Computed values

Y2CuB4O10 (P21/c) by DFT-r2SCAN => phonon contribution to the entropy (T = 50 K) 7 J/(mol K), phonon contribution to the entropy (T = 100 K) 37 J/(mol K), phonon contribution to the entropy (T = 200 K) 121 J/(mol K), phonon contribution to the entropy (T = 298 K) 206 J/(mol K), phonon contribution to the entropy (T = 600 K) 422 J/(mol K), phonon contribution to the entropy (T = 1000 K) 615 J/(mol K)
HfCo6Zn5, (010)-cut slab, ~12 Å slab cut parallel to the {110} planes of the cubic parent structure by PBEsol+DMFT => electronic specific heat coefficient 43.54 mJ/(mol K²)
rhombohedral Sc8Ge3PTe4 (R-3m) by DFT-r2SCAN => hull distance 19 meV atom⁻¹, E_coh per atom 4.81 eV per atom, density of states at the Fermi energy 0.21 per eV per atom, bare linear specific-heat coefficient γb 7.8 mJ/(mol K²), crystallographic density Dx 5.05 g/cm³, ΔEf with SOC -1.284 eV per atom
orthorhombic Y2MnSi (Amm2) by DFT-r2SCAN => hull distance 38 meV atom⁻¹, E_coh per atom 4.55 eV per atom, density of states at the Fermi energy 0.73 per eV per atom, bare linear specific-heat coefficient γb 6.88 mJ/(mol K²), crystallographic density Dx 4.62 g/cm³